DFT results

Formula & Symmetry & Method & Result \\
\hline
Ca2Ta2O6F & Fd-3m & r²SCAN & states at Fermi level with spin-orbit coupling 0.17 per eV per atom; cohesive energy with spin-orbit coupling 6.68 eV/atom \\
Mn$_2$Ir$_5$SiB$_2$ & P4/mbm & r²SCAN & states at Fermi level with spin-orbit coupling 0.15 per eV per atom; cohesive energy with spin-orbit coupling 6.07 eV/atom \\
6H-perovskite Ba$_3$FeIr$_2$O$_9$ & - & r²SCAN+U & states at Fermi level with spin-orbit coupling 0.32 per eV per atom \\
Zr$_8$VSn$_2$ & Immm & r²SCAN & states at Fermi level with spin-orbit coupling 0.79 per eV per atom \\
CsYbS$_2$ & P6$_3$/mmc & r²SCAN+rVV10 & states at Fermi level with spin-orbit coupling 0.47 per eV per atom \\
Ti6SnSb & Pm-3 & r²SCAN & states at Fermi level with spin-orbit coupling 1.02 per eV per atom \\
Ba$_2$BiAs$_2$ & Cmmm & r²SCAN+rVV10 & states at Fermi level with spin-orbit coupling 0.24 per eV per atom \\
Zr$_{10}$In$_3$Sb$_3$ & P$\bar{6}$2m & r²SCAN & states at Fermi level with spin-orbit coupling 0.48 per eV per atom \\
Sc$_2$Ru$_5$B$_2$Sb & P4/mbm & r²SCAN & states at Fermi level with spin-orbit coupling 0.54 per eV per atom \\
CaPd2Sb & Pnma & r²SCAN & states at Fermi level with spin-orbit coupling 0.29 per eV per atom \\
TiTaV$_4$ & F$\bar{4}$3m & r²SCAN & states at Fermi level with spin-orbit coupling 1.92 per eV per atom; cohesive energy with spin-orbit coupling 5.12 eV/atom \\
Ca$_2$InBi$_4$ & I4/mmm & r²SCAN+rVV10 & states at Fermi level with spin-orbit coupling 0.41 per eV per atom \\
La4Ag3Au & P4/mmm & r²SCAN & states at Fermi level with spin-orbit coupling 0.75 per eV per atom \\
Hf2SnB & P63/mmc & r²SCAN & states at Fermi level with spin-orbit coupling 0.25 per eV per atom \\
BaRhSn & C2/m & r²SCAN & states at Fermi level with spin-orbit coupling 0.42 per eV per atom \\
SrMgPt2Ga2 & P-3m1 & r²SCAN & states at Fermi level with spin-orbit coupling 0.37 per eV per atom \\
IrZn$_4$Ga & C2/c & r²SCAN & states at Fermi level with spin-orbit coupling 0.15 per eV per atom \\
Ca$_2$Rh$_3$IrP$_4$ & P$\bar{4}$m2 & r²SCAN & states at Fermi level with spin-orbit coupling 0.33 per eV per atom; cohesive energy with spin-orbit coupling 4.98 eV/atom \\
IrPt$_6$Cu & I4/mmm & r²SCAN & states at Fermi level with spin-orbit coupling 0.92 per eV per atom; cohesive energy with spin-orbit coupling 5.16 eV/atom \\
Nb$_8$W & I4/mmm & r²SCAN & states at Fermi level with spin-orbit coupling 1.25 per eV per atom; cohesive energy with spin-orbit coupling 6.49 eV/atom \\
NiPt$_2$Sn$_8$ & P$\bar{1}$ & r²SCAN & states at Fermi level with spin-orbit coupling 0.35 per eV per atom \\
Cu$_2$Ag$_2$Au$_5$ & C2/m & r²SCAN & states at Fermi level with spin-orbit coupling 0.27 per eV per atom \\
Mn$_2$Ni$_9$Sb & P4/mmm & r²SCAN & states at Fermi level with spin-orbit coupling 0.54 per eV per atom \\
Ti$_2$FeCoIr$_2$Al$_2$ & P$\bar{4}$m2 & r²SCAN & states at Fermi level with spin-orbit coupling 0.15 per eV per atom; cohesive energy with spin-orbit coupling 5.65 eV/atom \\
PdPt$_6$Sb & P4/mmm & r²SCAN & states at Fermi level with spin-orbit coupling 1.05 per eV per atom \\
trigonal Mo$_{2}$S$_{2}$SeTe & P3m1 & r²SCAN+rVV10 & states at Fermi level with spin-orbit coupling 0.07 per eV per atom \\
NiRhSn & P4/nmm & r²SCAN & states at Fermi level with spin-orbit coupling 0.76 per eV per atom \\
Ag$_2$CdSnTe$_2$Se$_2$ & Fmm2 & r²SCAN+rVV10 & states at Fermi level with spin-orbit coupling 0.00 per eV per atom \\
Sr$_3$Mn$_2$AmO$_8$ & Amm2 & r²SCAN+U & states at Fermi level with spin-orbit coupling 0.13 per eV per atom \\
AuInAs$_2$ & C2/m & r²SCAN & states at Fermi level with spin-orbit coupling 0.22 per eV per atom \\
Mg4AuSn & R-3m & r²SCAN & states at Fermi level with spin-orbit coupling 0.37 per eV per atom \\
BaSrAu2Bi2 & P-3m1 & r²SCAN+rVV10 & states at Fermi level with spin-orbit coupling 0.04 per eV per atom \\